Computed values

Calculations on Na2HCl (No. 123) with HSE06 hybrid DFT yield a unit cell volume (4 atoms) of 78.78 Å³.
Calculations on zinc-blende GaN (F-43m) with DFT (PBE) yield a unit cell volume (Z = 4) of 94.00 Å³.
With DFT (PBEsol), we obtain for InBi (No. 59) a unit cell volume of 115.8 Å³, a number of formula units Z of 2 and a volume per atom of 28.96 Å³.
Calculations on BN (No. 42) with rev-vdW-DF2 yield a unit cell volume (Z = 4) of 71.56 Å³ and a volume per atom of 8.945 Å³.
Calculations on MgFe2Se4 (P-1) with r2SCAN meta-GGA yield a unit cell volume of 152.8 Å³, a number of atoms in the cell of 7 and a volume per atom of 21.83 Å³.
Calculations on Ta2Se (No. 129) with r2SCAN+D3(BJ) yield a unit cell volume of 112.1 Å³, a number of atoms in the cell of 6 and a volume per atom of 18.68 Å³.
Calculations on Ga5P2As3 (No. 8) with DFT (PBEsol) yield a unit cell volume of 431.8 Å³ and a number of formula units Z of 2.
With HSE06 hybrid DFT, we obtain for ZrTa2C (P63/mmc) a unit cell volume of 129.1 Å³ and a number of formula units Z of 2.
Calculations on SrMgZnF6 (No. 149) with LDA+U yield a unit cell volume (9 atoms) of 118.7 Å³.
With r2SCAN meta-GGA, we obtain for V6ZnSn (R-3m) a unit cell volume (hexagonal axes) of 355.0 Å³ and a number of formula units Z of 3.
With r2SCAN meta-GGA, we obtain for Ti4GeC2P (No. 187) a unit cell volume of 104.0 Å³ and a number of formula units Z of 1.
Calculations on Zr3PtSi4 (No. 6) with DFT (PBEsol) yield a unit cell volume of 135.3 Å³ and a number of atoms in the cell of 8.
Calculations on Fr2TiAs2 (No. 72) with r2SCAN+rVV10 yield a unit cell volume (20 atoms) of 762.2 Å³.
Calculations on Ge2C (I-4m2) with HSE06 hybrid DFT yield a unit cell volume of 180.0 Å³, a number of formula units Z of 4 and a volume per atom of 15.00 Å³.
With r2SCAN meta-GGA, we obtain for FrAu (No. 63) a unit cell volume of 332.1 Å³, a number of atoms in the cell of 8 and a volume per atom of 41.51 Å³.
Calculations on NbWFe2Co8 (No. 115) with MACE-MPA-0 (machine-learned potential) yield a unit cell volume (Z = 2) of 289.2 Å³.
With PET-OMat-S (machine-learned potential), we obtain for LiSb3O8 (No. 14) a unit cell volume (24 atoms) of 283.1 Å³ and a volume per atom of 11.80 Å³.
Calculations on Pt5Cu2Si (No. 55) with r2SCAN meta-GGA yield a unit cell volume (16 atoms) of 223.5 Å³.
With r2SCAN+D3(BJ), we obtain for Pd5Zn6 (No. 12) a unit cell volume (Z = 2) of 316.5 Å³.
With PBE+D3(BJ), we obtain for beta-GaS a unit cell volume (8 atoms) of 174.3 Å³.
Calculations on SrNb2O4 (Pbcm) with r2SCANh yield a unit cell volume of 374.1 Å³, a number of formula units Z of 4 and a volume per atom of 13.36 Å³.
Calculations on HfZr3Pd8 (Immm) with PET-MAD-S 1.6 (machine-learned potential) yield a unit cell volume of 409.1 Å³ and a number of formula units Z of 2.
Calculations on LaBe2H7 (No. 148) with r2SCAN meta-GGA yield a unit cell volume (hexagonal axes, Z = 3) of 273.9 Å³ and a volume per atom of 9.130 Å³.
With r2SCANh, we obtain for GaTi2TaO8 (Pc) a unit cell volume (24 atoms) of 248.4 Å³ and a volume per atom of 10.35 Å³.